ordered Cd0.2Zn0.8S (P3m1, trigonal); DFT-r2SCAN (remark: signs depend on the cell's orientation); second harmonic generation (SHG) coefficient d33 12.7 pm/V; second harmonic generation (SHG) coefficient d31 -4.96 pm/V; second harmonic generation (SHG) coefficient d22 -0.95 pm/V
Zn2TiON2 (Cmc21, orthorhombic); DFT-r2SCAN (remark: signs depend on the cell's orientation); second harmonic generation (SHG) coefficient d33 19.4 pm/V; second harmonic generation (SHG) coefficient d31 -10.3 pm/V; second harmonic generation (SHG) coefficient d32 -2.22 pm/V
BaSi7N10 (Pc, monoclinic); DFT-r2SCAN (remark: signs depend on the cell's orientation); second harmonic generation (SHG) coefficient d31 -0.92 pm/V; second harmonic generation (SHG) coefficient d13 -0.80 pm/V; second harmonic generation (SHG) coefficient d12 0.65 pm/V; second harmonic generation (SHG) coefficient d32 0.26 pm/V; second harmonic generation (SHG) coefficient d33 0.11 pm/V; second harmonic generation (SHG) coefficient d11 -0.03 pm/V
K3TaF8 (P63mc); DFT-r2SCAN (remark: signs depend on the cell's orientation); second harmonic generation (SHG) coefficient d33 0.23 pm/V; second harmonic generation (SHG) coefficient d31 -0.07 pm/V
Mg2ZnTe3 (Cc); DFT-r2SCAN (remark: signs depend on the cell's orientation); second harmonic generation (SHG) coefficient d33 -23.4 pm/V; second harmonic generation (SHG) coefficient d12 -15.6 pm/V; second harmonic generation (SHG) coefficient d11 15.5 pm/V; second harmonic generation (SHG) coefficient d32 11.4 pm/V; second harmonic generation (SHG) coefficient d31 10.6 pm/V; second harmonic generation (SHG) coefficient d13 -0.18 pm/V
SrAsO3 (P1, triclinic); DFT-r2SCAN (remark: signs depend on the cell's orientation); second harmonic generation (SHG) coefficient d14 1.63 pm/V; second harmonic generation (SHG) coefficient d13 -1.13 pm/V; second harmonic generation (SHG) coefficient d33 1.11 pm/V; second harmonic generation (SHG) coefficient d22 -0.87 pm/V; second harmonic generation (SHG) coefficient d12 0.84 pm/V; second harmonic generation (SHG) coefficient d31 0.64 pm/V
Sn6SiO8 (F-43m, cubic); DFT-r2SCAN (remark: signs depend on the cell's orientation); second harmonic generation (SHG) coefficient d14 -9.57 pm/V
Li3VO4·8H2O (P1, triclinic); DFT-r2SCAN (remark: signs depend on the cell's orientation); second harmonic generation (SHG) coefficient d33 -0.29 pm/V; second harmonic generation (SHG) coefficient d16 0.23 pm/V; second harmonic generation (SHG) coefficient d32 -0.23 pm/V; second harmonic generation (SHG) coefficient d14 -0.03 pm/V